First-principles data

[DFT (PBEsol)] tetragonal VTa5 (space group No. 123), +1.5% [110] uniaxial strain: lowest optical phonon at the zone centre (negative if imaginary) = 54.92 cm⁻¹
[r2SCAN meta-GGA] orthorhombic calcium tetraborate (space group No. 63): lowest optical phonon at the zone centre (negative if imaginary) = 198.0 cm⁻¹